Simulation summary

According to DFT (PBE), Co3MnP2 (Pmn2_1) has a unit cell volume of 131.9 Å³, a number of atoms in the cell of 12 and a volume per atom of 10.99 Å³.